Computed values

Formula; Space group; Functional; min. optical phonon freq. at Γ (imag. as negative) [1/cm]
RuIn2; P4/mmm; MACE-MPA-0 (machine-learned potential); 81.02